formula  symmetry  theory  result
Y$_2$MgCu$_2$  P4/mbm  r2SCAN meta-GGA  sum of the 0 K compliance matrix elements S$_{11}$ and S$_{12}$ 13.5 1/TPa; s$_{13}$(0 K) -8.78 1/TPa; s$_{33}$(0 K) 23.7 1/TPa
BaZn$_2$(BO$_3$)$_2$  P2$_1$2$_1$2$_1$  r2SCAN meta-GGA  s$_{11}$(0 K) 8.24 1/TPa; s$_{22}$(0 K) 34.3 1/TPa; s$_{33}$(0 K) 21.1 1/TPa; s$_{12}$(0 K) -4.30 1/TPa; s$_{13}$(0 K) -1.25 1/TPa; s$_{23}$(0 K) -19.2 1/TPa
CdZnTe$_2$  P$\bar{4}$m2  r2SCAN+rVV10  sum of the 0 K compliance matrix elements S$_{11}$ and S$_{12}$ 19.6 1/TPa; s$_{13}$(0 K) -12.1 1/TPa; s$_{33}$(0 K) 30.8 1/TPa